We ran r²SCAN+rVV10 on trigonal Cu3TlS2 in P-3m1 and found that its unit cell volume is 132.2 Å³, its number of atoms in the cell is 6 and its volume per atom is 22.03 Å³.
We ran PET-OMat-S (machine-learned potential) on trigonal ZnCdTe2 in P3m1 and found that its unit cell volume is 131.5 Å³, its number of formula units Z is 1 and its volume per atom is 32.88 Å³.
We ran GGA-PBE on hexagonal GaFe2B2 in P63/mmc and found that its cell volume V is 98.30 Å³, its number of formula units Z is 2 and its volume per atom is 9.830 Å³.
We ran r²SCAN+rVV10 on orthorhombic ThScO3 in Pnma and found that its unit cell volume is 265.4 Å³ and its number of atoms in the cell is 20.
When 2H-GaCuO2 is calculated with r²SCAN, the cell volume V (8 atoms) is 87.10 Å³.
We ran PET-OMat-S (machine-learned potential) on PtAl4 in Ccce and found that its unit cell volume is 356.9 Å³ and its number of atoms in the cell is 20.
We ran HSE on rhombohedral TlGdS2 in R-3m and found that its volume of the unit cell (hexagonal axes, 12 atoms) is 323.0 Å³ and its volume per atom is 26.92 Å³.
When orthorhombic RhSc4Te in Pnma is calculated with r²SCAN+rVV10, the unit cell volume (24 atoms) is 512.2 Å³.
We ran GGA-PBEsol on tetragonal Pt2LaGe2 in I4/mmm and found that its unit cell volume is 191.6 Å³, its number of formula units Z is 2 and its volume per atom is 19.16 Å³.
We ran AM05 on rocksalt AgF in Fm-3m and found that its unit cell volume is 119.3 Å³ and its number of formula units Z is 4.
We ran r²SCAN on monoclinic Au2Rb5CsBr4 in C2/m and found that its conventional cell volume (24 atoms) is 1030 Å³.
When trigonal InGaP2 in P3m1 is calculated with LDA, the unit-cell volume is 176.9 Å³, the number of atoms in the cell is 8 and the volume per atom is 22.12 Å³.
We ran r²SCAN on trigonal Mg2CaF6 in P-31m and found that its unit cell volume is 111.5 Å³, its number of atoms in the cell is 9 and its volume per atom is 12.39 Å³.
When tetragonal Cu8Hg in I4/mmm is calculated with r²SCAN+SOC, the cell volume is 224.2 Å³, the number of formula units Z is 2 and the volume per atom is 12.46 Å³.
When tetragonal Ru8Nb4TaTi3 in P4mm is calculated with GGA-PBE, the cell volume (Z = 1) is 247.1 Å³.
We ran GGA-PBEsol on Ca2BiS in R-3m and found that its unit cell volume (hexagonal axes, 12 atoms) is 321.9 Å³ and its volume per atom is 26.83 Å³.